Simulation summary

[SevenNet-l3i5 (machine-learned potential)] α-MoSi2 (space group I4/mmm): unit-cell volume (Z = 2) = 81.66 Å³
[HSE06] H₄₈Mn₈Na₇PdSr₈ (space group P1): unit-cell volume = 821.5 Å³, number of atoms in the cell = 72
[r²SCAN] Ga₂TiZn (space group C2/m): unit-cell volume (Z = 2) = 118.7 Å³, volume per atom = 14.84 Å³
[r²SCAN] BaFeNa₂O₈V₂ (space group P3̄m1): unit-cell volume = 188.1 Å³, number of atoms in the cell = 14
[LDA] AsCa₂NSr (space group P4/mmm): unit-cell volume (Z = 1) = 109.0 Å³
[HSE06+D3] BaS₅Sn₂ (space group Pccn): unit-cell volume (Z = 4) = 775.4 Å³
[r²SCAN] CaGe₃Rh₆Sb (space group P6̄m2): unit-cell volume (Z = 1) = 177.8 Å³
[rVV10] Pb₃S₄Se₂Sn₃ (space group P1): unit-cell volume = 340.6 Å³, number of atoms in the cell = 12
[PBEsol] AsB₄GaSb₄ (space group Cm): unit-cell volume = 374.4 Å³, number of formula units Z = 2
[PBEsol] AgCaP (space group P6₃/mmc): unit-cell volume (Z = 2) = 121.2 Å³, volume per atom = 20.20 Å³
[r²SCAN] FeRh₂ (space group I4/mmm): unit-cell volume (6 atoms) = 82.62 Å³
[r2SCAN+U+rVV10] I₆UV (space group C2/m): unit-cell volume = 647.2 Å³, number of formula units Z = 2
[SevenNet-0 (machine-learned potential)] CaHf₂KO₆ (space group Cmmm): unit-cell volume = 277.8 Å³, number of formula units Z = 2
[revPBE] sodium niobium oxide (space group R3m): unit-cell volume (hexagonal axes) = 195.3 Å³, number of atoms in the cell = 15
[r²SCAN] AlAsIn₂N₂ (space group Cm): unit-cell volume = 202.8 Å³, number of atoms in the cell = 12
[MACE-MPA-0 (machine-learned potential)] ordered Sn₀.₅Ge₀.₅ (space group R3̄m): unit-cell volume (hexagonal axes) = 347.0 Å³, number of atoms in the cell = 12
[LDA] platinum (space group R3̄m): unit-cell volume (hexagonal axes, 9 atoms) = 134.1 Å³
[r2SCAN+rVV10] Ca₆P₂Pt (space group P6̄2m): unit-cell volume = 227.3 Å³, number of formula units Z = 1
[r2SCAN+rVV10] LiGe3SbTe5 (space group R3m): unit-cell volume (hexagonal axes, Z = 3) = 823.2 Å³, volume per atom = 27.44 Å³
[HSE06] As₂BeGe (space group I4̄2d): unit-cell volume (Z = 4) = 314.5 Å³, volume per atom = 19.66 Å³
[r2SCAN+D3(BJ)] Mg₂SSe (space group P3m1): unit-cell volume = 96.30 Å³, number of formula units Z = 1, volume per atom = 24.08 Å³
[r²SCAN] CdPdPrZn₃ (space group R3m): unit-cell volume (hexagonal axes, 18 atoms) = 327.8 Å³
[PET-OMAD-S (machine-learned potential)] CdZn3Se4 (space group P3m1): unit-cell volume = 190.1 Å³, number of atoms in the cell = 8
[r²SCAN] Fe₄Ge₃Ni₅ (space group I4̄m2): unit-cell volume = 280.6 Å³, number of formula units Z = 2
[PBEsol] InLiPtZr (space group F4̄3m): unit-cell volume = 269.4 Å³, number of atoms in the cell = 16
[r2SCAN+U] HfO₄V (space group C2/m): unit-cell volume = 311.5 Å³, number of formula units Z = 4, volume per atom = 12.98 Å³
[SevenNet-l3i5 (machine-learned potential)] Ag₅Cd₅Sr₂ (space group P6̄m2): unit-cell volume (12 atoms) = 291.1 Å³
[HSE06] LuInSn2 (space group P4/nmm): unit-cell volume (8 atoms) = 198.2 Å³
[r2SCAN+rVV10] La₂Si₄Th (space group P6/mmm): unit-cell volume (Z = 1) = 172.0 Å³
[r²SCAN] Zr2SnN4 (space group Fd-3m): unit-cell volume = 759.4 Å³, number of atoms in the cell = 56
[r²SCAN] Mg2ScSbO6 (space group R3): unit-cell volume (hexagonal axes, Z = 3) = 329.1 Å³, volume per atom = 10.97 Å³
[r2SCAN+D3(BJ)] xenon (space group Pm3̄n): unit-cell volume (8 atoms) = 523.2 Å³